Computed values

Ag$_{2}$Au$_{2}$La (Immm) was studied in vdW-DF-C09 (remark: doubtful: the cell and its end members may not have kept one structure), where its mixing enthalpy with respect to I4/mmm LaAu$_{4}$ and I4/mmm LaAg$_{4}$ equals -35.14 meV per atom.